{"compound": "CsDyS2", "space_group": "R-3m", "method": "optB86b-vdW", "unit cell volume (hexagonal axes) [Å³]": 340.7, "number of atoms in the cell": 12, "volume per atom [Å³]": 28.39}
{"compound": "LaNiAs", "space_group": "P-6m2", "method": "PBE", "unit cell volume (Z = 1) [Å³]": 62.34}
{"compound": "MnFeAs", "space_group": "P-62m", "method": "r²SCAN", "unit cell volume [Å³]": 127.4, "number of formula units Z": 3}
{"compound": "MgHf2C", "space_group": "R-3m", "method": "PET-MAD-S 1.6 (machine-learned potential)", "unit cell volume (hexagonal axes) [Å³]": 215.1, "number of formula units Z": 3}
{"compound": "NaCu2AsSe4", "space_group": "I-42m", "method": "r²SCAN", "unit cell volume [Å³]": 376.8, "number of formula units Z": 2, "volume per atom [Å³]": 23.55}
{"compound": "Ti4Cu3Hg", "space_group": "I4/mmm", "method": "r²SCAN", "unit cell volume [Å³]": 241.9, "number of formula units Z": 2, "volume per atom [Å³]": 15.12}
{"compound": "ZrSn2Se6", "space_group": "P-3m1", "method": "r2SCAN+rVV10", "unit cell volume [Å³]": 234.7, "number of formula units Z": 1, "volume per atom [Å³]": 26.08}
{"compound": "Hf2MoRu3Si3", "space_group": "Amm2", "method": "rev-vdW-DF2", "unit cell volume (18 atoms) [Å³]": 271.3}